First-principles data

With DFT-r2SCAN, we obtain for HgAg2TlF8 (F222, No. 22) a unit cell volume (Z = 4) of 678.7 Å³.
With DFT-r2SCAN, we obtain for AgTl4F12 (I4/mmm, No. 139) a unit cell volume (Z = 2) of 615.7 Å³.
Calculations on TiCs2O3 (Cmce, No. 64) with r2SCAN+rVV10 yield a unit cell volume of 1056 Å³, a number of formula units Z of 8 and a volume per atom of 22.00 Å³.
With PET-OMAD-S+D3(BJ) (machine-learned potential), we obtain for Al2SbBr (Cm) a unit cell volume (Z = 6) of 597.1 Å³ and a volume per atom of 24.88 Å³.
With DFT-r2SCAN, we obtain for OsTaSb (P4/nmm, No. 129) a unit cell volume of 114.4 Å³ and a number of atoms in the cell of 6.
Calculations on InGa3Sb4 (Cm, No. 8) with MACE-MPA-0 (machine-learned potential) yield a unit cell volume of 500.5 Å³ and a number of formula units Z of 2.
With r2SCAN+D3(BJ), we obtain for Au2SiTe3 (Cmc21, No. 36) a unit cell volume of 722.1 Å³, a number of atoms in the cell of 24 and a volume per atom of 30.09 Å³.
With DFT (LDA), we obtain for InGa2SbTe6 (Cm, No. 8) a unit cell volume (Z = 2) of 590.9 Å³ and a volume per atom of 29.54 Å³.